First-principles data

Q: What does DFT-PBEsol give for SrCu2Ga in No. 166?
A: The magnetic moment is 0.00 μB per formula unit.

Task: estimate the DFT (r2SCAN) result for Ni3P in No. 87.
Answer: magnetic moment 0.00 μB per formula unit

Task: estimate the DFT (r2SCAN) result for Ca4NiAu in No. 26.
Answer: magnetic moment 0.00 μB per formula unit

Q: What does vdW-DF-cx give for CsCl-type TiCo?
A: The magnetic moment is 0.75 μB per formula unit.

Q: What does DFT (r2SCAN) give for Ti8Mo2Rh in No. 12?
A: The magnetic moment is 0.00 μB per formula unit.

Task: estimate the r2SCAN+U result for Ba3Co2RuO9 in No. 8.
Answer: magnetic moment 0.00 μB per formula unit

Q: What does DFT-PBE give for MnAsS in No. 62 (remark: not the ground state)?
A: The magnetic moment is 3.99 μB per formula unit.

Task: estimate the DFT (r2SCAN) result for Ti2Nb2Co in No. 139.
Answer: magnetic moment 0.00 μB per formula unit

Q: What does HSEsol give for CoC4N6 in No. 136 (remark: another spin order may be lower)?
A: The magnetic moment is 3.00 μB per formula unit.

Q: What does DFT (r2SCAN) give for Li4Zn2GeSi in P-6m2?
A: The magnetic moment is 0.00 μB per formula unit.

Task: estimate the DFT (r2SCAN) result for TlCrS2 in No. 166.
Answer: magnetic moment 3.0 μB per formula unit

Task: estimate the LDA (VWN) result for ErHBr2 in No. 194 (remark: another spin order may be lower).
Answer: magnetic moment 2.93 μB per formula unit

Q: What does hybrid DFT (HSE06) give for Co3PdNi4 in No. 25 (remark: another spin order may be lower)?
A: The magnetic moment is 9.25 μB per formula unit.

Task: estimate the DFT (r2SCAN) result for YCu4Hg in No. 216.
Answer: magnetic moment 0.00 μB per formula unit

Q: What does DFT (LDA) give for Mn2Al2Si in No. 164 (remark: another spin order may be lower)?
A: The magnetic moment is 3.30 μB per formula unit.

Task: estimate the optB86b-vdW result for Sn2Nb2Se4Cl3 in No. 146.
Answer: magnetic moment 0.00 μB per formula unit

Task: estimate the DFT (r2SCAN) result for RbBa2Os3O12 in No. 166.
Answer: magnetic moment 1.00 μB per formula unit

Task: estimate the r2SCAN+rVV10 result for AuPSe4 in P42/mcm.
Answer: magnetic moment 0.00 μB per formula unit

Task: estimate the DFT-PBE result for half-Heusler PdMnSb.
Answer: magnetic moment 4.06 μB per formula unit

Task: estimate the DFT (r2SCAN) result for NbMn2Ni9 in No. 123 (remark: the magnetic order is undecided).
Answer: magnetic moment 11.14 μB per formula unit

Q: What does DFT (r2SCAN) give for CoZn in No. 51?
A: The magnetic moment is 0.00 μB per formula unit.

Q: What does r2SCAN+rVV10 give for CsPd3Te2 in No. 166?
A: The magnetic moment is 0.00 μB per formula unit.

Task: estimate the DFT (r2SCAN) result for Y2NiRh in No. 38.
Answer: magnetic moment 0.00 μB per formula unit

Task: estimate the DFT-PBE result for LuNi4Cu5Zn2 in P4/mbm.
Answer: magnetic moment 0.00 μB per formula unit